First-principles data

Formula; Symmetry; Theory; Result
La2Cu3Zn4Al; P-4m2; DFT (r2SCAN); "bare conduction-electron plasma energy Ep 4.47 eV; minimum principal-axis bare plasma energy ħω_p,min 3.41 eV; energy of the lowest plasmon mode 12.85 eV; localised surface plasmon Q factor (−ε1/ε2) for 633 nm light 0.52; αs (opaque sample) 32 %; T_lum (film thickness 10 nm) 31 %"
ScZr₄As₅; Immm, #71; DFT (r2SCAN); "bare conduction-electron plasma energy Ep 4.84 eV; minimum principal-axis bare plasma energy ħω_p,min 4.12 eV; energy of the lowest plasmon mode 18.28 eV; αs (opaque sample) 48 %; T_lum (film thickness 10 nm) 39 %; spectral width of the indefinite-permittivity range 0.00 eV"